DFT results

Crystal; Space group; Functional; R2SCAN gap with the coupling [eV]
C26H40P2; P-1, no. 2; r2SCAN with spin–orbit coupling; 3.63